Q: What does SevenNet-0 (machine-learned potential) give for indium silver oxide (InAgO) [P-42m, No. 111]?
A: The unit cell volume (12 atoms) is 250.9 Å³.

Q: What does DFT (LDA) give for Ba₂Ag₂ZnO₂Se₂ [I4/mmm, No. 139]?
A: The unit cell volume (Z = 2) is 338.8 Å³.

Q: What does PBE+U give for CoFe2CrO6 [C2/m]?
A: The unit cell volume (Z = 4) is 424.0 Å³.

Q: What does DFT-PBEsol give for CoNi2Pt [P2/m]?
A: The unit cell volume is 47.09 Å³, the number of formula units Z is 1 and the volume per atom is 11.77 Å³.

Task: estimate the DFT-r2SCAN result for manganese arsenide (MnAs₂) [I2₁2₁2₁, No. 24].
Answer: unit cell volume (12 atoms) 268.1 Å³

Q: What does vdW-DF2 give for lutetium monosilicide [Cmcm, No. 63]?
A: The unit cell volume is 168.8 Å³ and the number of formula units Z is 4.

Task: estimate the mBEEF result for NaInAs₂O₇ [C2, No. 5].
Answer: unit cell volume (22 atoms) 296.4 Å³ and volume per atom 13.47 Å³

Q: What does DFT-r2SCAN give for palladium nickel germanide (PdNiGe₂) [Pmc2₁, No. 26]?
A: The unit cell volume (8 atoms) is 117.7 Å³.